Computed values

We ran RPBE on La2BiInO6 (P-6m2) and found that its unit cell volume is 178.5 Å³ and its number of formula units Z is 1.
When Ba1 Sn1 (Cmcm) is calculated with DFT (PBE), the unit cell volume (8 atoms) is 322.5 Å³.
We ran r2SCAN meta-GGA on CsK2AsO4 (I-42m) and found that its cell volume V is 323.6 Å³ and its number of formula units Z is 2.
When Fe1 Ge1 Te3 (Cmc2_1) is calculated with r²SCAN+rVV10, the cell volume (20 atoms) is 538.0 Å³ and the volume per atom is 26.90 Å³.
When C2 Hf2 N3 Ti3 (I4/mmm) is calculated with optB86b-vdW, the unit-cell volume is 214.8 Å³ and the number of atoms in the cell is 20.
When SiSe (Cmc21) is calculated with r²SCAN+rVV10, the unit cell volume (Z = 4) is 195.2 Å³.
When Cl6 Mo1 Nb1 (P1) is calculated with r²SCAN+U+rVV10, the cell volume V is 188.1 Å³, the number of atoms in the cell is 8 and the volume per atom is 23.51 Å³.
When Se2 Te1 (C2) is calculated with HSE06+D3, the volume of the conventional unit cell is 183.2 Å³, the number of formula units Z is 2 and the volume per atom is 30.53 Å³.
When B2 TiPt (Pm-3m) is calculated with SevenNet-l3i5 (machine-learned potential), the volume of the conventional unit cell is 32.15 Å³ and the number of atoms in the cell is 2.
We ran DFT (PBEsol) on MnNiZn6 (Fm-3m) (remark: not the ground state) and found that its volume of the unit cell (32 atoms) is 408.6 Å³.
When TiWAl4 (Amm2) is calculated with EAM (force field), the unit cell volume is 204.6 Å³ and the number of formula units Z is 2.
We ran r²SCAN+D3(BJ) on Cl5 Nb1 (P2_1/c) and found that its volume of the conventional unit cell is 699.1 Å³, its number of atoms in the cell is 24 and its volume per atom is 29.13 Å³.
When C4 Ca1 Se4 (I4_1/amd) is calculated with r²SCAN+D3(BJ), the conventional cell volume (36 atoms) is 959.7 Å³.
When zinc blende AgI is calculated with PET-OMat-S (machine-learned potential), the cell volume V (8 atoms) is 291.2 Å³.
When L10 VRh is calculated with DFT (PBEsol), the volume of the unit cell (Z = 1) is 26.39 Å³.
We ran HSE06 hybrid DFT on Rb3 Sb1 Se1 Te3 (R3m) and found that its unit cell volume (hexagonal axes) is 1035 Å³ and its number of formula units Z is 3.